{"compound": "Zr₂Ni(101) on SrZnO₂(101)", "method": "r2SCAN+rVV10", "closest atomic contact across the interface [angstrom]": 2.03, "interface dipole potential [eV]": 2.08}
{"compound": "DyH₂(111) on LaPt₂(111)", "method": "r2SCAN+rVV10", "closest atomic contact across the interface [angstrom]": 1.73, "ΔΦ (DyH₂ relative to LaPt₂) [eV]": -0.857}
{"compound": "MoP(10-11) on Mg₃NF₃(100)", "method": "r2SCAN+rVV10", "closest atomic contact across the interface [angstrom]": 2.27, "interface dipole potential [eV]": 1.32}
{"compound": "Ni₃C(01-12) on Li₃As(0001)", "method": "r2SCAN+rVV10", "closest atomic contact across the interface [angstrom]": 2.26, "interface dipole potential [eV]": 2.61}
{"compound": "AuZn(110) on AgGaTe₂(110)", "method": "r2SCAN+rVV10", "closest atomic contact across the interface [angstrom]": 2.52, "interface dipole potential [eV]": 0.29}
{"compound": "Ti(10-10) on Ca₃BN₃(110)", "method": "r2SCAN+rVV10", "closest atomic contact across the interface [angstrom]": 1.89, "interface dipole potential [eV]": 2.21}
{"compound": "PdCu₃(100) on Y₂Ti₂O₇(100)", "method": "r2SCAN+rVV10", "closest atomic contact across the interface [angstrom]": 1.93, "interface dipole potential [eV]": 0.70}
{"compound": "Fe₄N(110) on HgCdTe₂(100) [zincblende (110)]", "method": "r2SCAN+rVV10", "closest atomic contact across the interface [angstrom]": 2.59, "interface dipole potential [eV]": -0.47}
{"compound": "Hf(0001) on KLaS₂(0001)", "method": "r2SCAN+rVV10", "closest atomic contact across the interface [angstrom]": 3.69, "interface dipole potential [eV]": 1.84}
{"compound": "Cu₃TaS₄(100) on La₃TaO₇(100)", "method": "r2SCAN+rVV10", "closest atomic contact across the interface [angstrom]": 1.93}
{"compound": "V₂AlC(0001) on Sr₃BiN(110)", "method": "r2SCAN+rVV10", "closest atomic contact across the interface [angstrom]": 2.84}
{"compound": "TiSe₂(0001) on Ag₂BaSnSe₄(001)", "method": "r2SCAN+rVV10", "closest atomic contact across the interface [angstrom]": 3.08, "interface dipole potential [eV]": 0.636}
{"compound": "Pmmm KAuO2(011) on Fd-3m C(111)", "method": "r2SCAN+rVV10", "closest atomic contact across the interface [angstrom]": 1.34}
{"compound": "MnAs(10-11) on GaSe(0001) (P6₃/mmc)", "method": "r2SCAN+rVV10", "closest atomic contact across the interface [angstrom]": 2.58, "interface dipole potential [eV]": -1.36}
{"compound": "Fm-3m HoTe(100) on P-3m1 Ho2O2Se(01-11)", "method": "r2SCAN+rVV10", "closest atomic contact across the interface [angstrom]": 2.27, "interface dipole potential [eV]": 0.24}
{"compound": "P63/mmc Ti2AlN(0001) on R-3m Bi2Te3(0001)", "method": "r2SCAN+rVV10", "closest atomic contact across the interface [angstrom]": 2.67}
{"compound": "Ta(100) on LuTaO₄(11-1)", "method": "r2SCAN+rVV10", "closest atomic contact across the interface [angstrom]": 1.97, "interface dipole potential [eV]": -0.13}
{"compound": "Nb(110) on CuInSe₂(101)", "method": "r2SCAN+rVV10", "closest atomic contact across the interface [angstrom]": 2.54, "interface dipole potential [eV]": -0.40}
{"compound": "Pm-3m LaMg(100) on Fm-3m CaF2(111)", "method": "r2SCAN+rVV10", "closest atomic contact across the interface [angstrom]": 2.60, "interface dipole potential [eV]": 0.917}
{"compound": "P4/mmm CoPt(100) on R-3m Bi2Se3(0001)", "method": "r2SCAN+rVV10", "closest atomic contact across the interface [angstrom]": 2.42, "interface dipole potential [eV]": -1.07}
{"compound": "KZnF₃(100) on ZnCr₂O₄(100)", "method": "r2SCAN+rVV10", "closest atomic contact across the interface [angstrom]": 1.85, "interface dipole potential [eV]": -1.70}
{"compound": "Co₂Si(001) on Bi₁₂SiO₂₀(110)", "method": "r2SCAN+rVV10", "closest atomic contact across the interface [angstrom]": 1.69, "interface dipole potential [eV]": 0.62}
{"compound": "Bi₄Se₃(0001) on rhombohedral Ga₂O₃(0001)", "method": "r2SCAN+rVV10", "closest atomic contact across the interface [angstrom]": 2.78, "interface dipole potential [eV]": -0.533}
{"compound": "ScSb(100) on Te(10-10)", "method": "r2SCAN+rVV10", "closest atomic contact across the interface [angstrom]": 2.91, "interface dipole potential [eV]": -0.48}